Simulation summary

Q: What does r2SCAN and HSE06 give for GdBiO4 (#14)?
A: The static k value is 18.2.

Task: estimate the r2SCAN+rVV10 result for CaHAsO4·2H2O (#9).
Answer: O 2p orbital occupancy per atom 5.0 and occupied O 2p band centre relative to the VBM -2.31 eV

Q: What does r2SCAN+rVV10 give for bismuth(V) fluoride (#15)?
A: The G is 14.3 GPa, the modulus of elasticity in tension is 35.5 GPa, the Poisson's ratio σ is 0.24, the mass per unit volume is 5.92 g cm⁻³, the bulk modulus −V(∂P/∂V) is 20.2 GPa and the A_U is 1.7.
As measured, BiF5 (I4/m) has a density of 5400 kg/m³ (298 K).

Task: estimate the TPSS result for YbRu3B2 (P6/mmm) (remark: 4f levels left out).
Answer: theoretical energy band gap 0.00 eV

Task: estimate the r²SCAN result for LaCN2Br (P21/m).
Answer: cell volume per atom 17.0 A^3/atom

Q: What does r2SCAN+D3(BJ) give for Br substituting for Se (next to 2 Ta and 1 Zr) in Zr2TaSe6 (P-1) (1 in 24)?
A: The ΔE_sub is -0.54 eV.

Q: What does HSE06 give for La7OsBr12 (#148)?
A: The maximum absolute site-projected moment within La spheres is 0.20 Bohr magnetons.

Task: estimate the r2SCAN+rVV10 result for (NH4)2PO3F·H2O (#14).
Answer: conduction-band effective mass 0.55 m_0

Q: What does r²SCAN give for Y2Rh3Ga9 (#63)?
A: The ΔE_f is -0.77 eV/atom.

Task: estimate the HSE06 result for Zn2HgAsI3 (#6) (+2.4% biaxial strain parallel to (010), zero out-of-plane strain) (remark: without LO-TO splitting).
Answer: maximum zone-center phonon frequency (no LO-TO splitting) 252 1/cm

Task: estimate the r²SCAN result for ZnTi4N3 (P63/mmc).
Answer: intensity reflection coefficient at 450 nm 57 %, intensity reflection coefficient at 550 nm 61 %, intensity reflection coefficient at 633 nm 60 % and intensity reflection coefficient at 650 nm 60 %

Task: estimate the r²SCAN result for EuZnH4 (#62).
Answer: energy above the ground-state hull 0.0 meV/atom, E_coh per atom 2.57 eV/atom and mass per unit volume 5.53 g cm⁻³